crystal & space group & functional & result \\
\hline
FePd$_{4}$ & #87 & GGA-PBEsol & conventional cell volume 141.1 Å³; number of atoms in the cell 10 \\
CuRh$_{2}$Sn & #123 & HSE & conventional cell volume (Z = 1) 58.37 Å³ \\
Na$_{13}$Se$_{20}$Ta$_{3}$W$_{2}$ & #9 & r²SCAN+rVV10 & conventional cell volume (152 atoms) 4116 Å³ \\
cubic O$_{3}$W & - & GGA-PBE & conventional cell volume 56.38 Å³; number of atoms in the cell 4; volume per atom 14.09 Å³ \\
Fe$_{3}$Te$_{3}$Tl & #11 & r²SCAN & conventional cell volume 326.5 Å³; number of formula units Z 2; volume per atom 23.32 Å³ \\
Hf2SnS3Te3 & P3m1 & rVV10 & conventional cell volume 246.0 Å³; number of formula units Z 1; volume per atom 27.33 Å³ \\
O$_{6}$PbSc$_{2}$Sr & #123 & MACE-MPA-0 (machine-learned potential) & conventional cell volume (10 atoms) 141.3 Å³ \\
Ag$_{5}$Zr & #123 & r²SCAN & conventional cell volume (6 atoms) 108.4 Å³ \\
Ca3AgO4 & Pm-3m & r²SCAN & conventional cell volume 106.7 Å³; number of atoms in the cell 8; volume per atom 13.34 Å³ \\
C$_{3}$Sn$_{5}$ & #215 & vdW-DF-C09 & conventional cell volume (Z = 1) 165.4 Å³ \\
CaGaSiN3 & Cm & HSE & conventional cell volume (Z = 4) 288.7 Å³ \\
A15 Nb$_{3}$Pt & - & WC & conventional cell volume 135.9 Å³; number of formula units Z 2; volume per atom 16.99 Å³ \\
Mg$_{3}$Sc & #194 & r²SCAN+rVV10 & conventional cell volume (8 atoms) 180.9 Å³ \\
HgTe$_{4}$Zn$_{3}$ & #160 & GGA-PBEsol & conventional cell volume (hexagonal axes) 707.5 Å³; number of formula units Z 3 \\
HfO$_{8}$TiZr$_{2}$ & #38 & MACE-MPA-0 (machine-learned potential) & conventional cell volume (24 atoms) 272.0 Å³ \\
La$_{2}$S$_{5}$Zr & #62 & r²SCAN+rVV10 & conventional cell volume 700.2 Å³; number of atoms in the cell 32 \\
W2RuCu & Cmmm & SOGGA11 & conventional cell volume 117.2 Å³; number of formula units Z 2 \\
Hf2Pd9Sn & P4/mmm & r²SCAN & conventional cell volume 190.2 Å³; number of atoms in the cell 12 \\
RbMo3S3 & P63/m & r²SCAN & conventional cell volume (14 atoms) 317.1 Å³ \\
ordered Mg$_{0.75}$Zn$_{0.25}$S & #166 & PET-OMAD-S (machine-learned potential) & conventional cell volume (hexagonal axes, 24 atoms) 407.1 Å³ \\
Br$_{4}$OPaRb & #12 & r²SCAN+rVV10 & conventional cell volume (14 atoms) 435.3 Å³ \\
HgTe & #58 & r²SCAN+rVV10 & conventional cell volume 264.7 Å³; number of atoms in the cell 8 \\
Cd$_{2}$S$_{3}$Sn & #71 & PET-MAD-S 1.6 (machine-learned potential) & conventional cell volume 259.3 Å³; number of formula units Z 2 \\
AlGeHSr & #156 & r²SCAN & conventional cell volume (4 atoms) 77.68 Å³; volume per atom 19.42 Å³ \\
CoPtSn$_{8}$ & #21 & GGA-PBEsol & conventional cell volume 447.6 Å³; number of formula units Z 2 \\
CrFeV$_{2}$ & #123 & SevenNet-l3i5 (machine-learned potential) & conventional cell volume 49.76 Å³; number of atoms in the cell 4 \\
AuI$_{3}$Na & #12 & HSE & conventional cell volume 789.1 Å³; number of atoms in the cell 20; volume per atom 39.45 Å³ \\
Ti$_{2}$WZn & #225 & GGA-PBEsol & conventional cell volume (16 atoms) 243.1 Å³ \\
GaMg$_{2}$NaTe$_{4}$ & #31 & r²SCAN+rVV10 & conventional cell volume (Z = 2) 539.8 Å³; volume per atom 33.74 Å³ \\
zinc-blende GaP & #216 & PBEsol+D3(BJ) & conventional cell volume (Z = 4) 156.8 Å³; volume per atom 19.60 Å³ \\
AsIn$_{4}$PSb$_{2}$ & #82 & PET-OMat-S (machine-learned potential) & conventional cell volume (16 atoms) 511.8 Å³; volume per atom 31.99 Å³ \\
orthorhombic Ni$_{3}$Ta & - & PET-OMat-S (machine-learned potential) & conventional cell volume 98.26 Å³; number of atoms in the cell 8 \\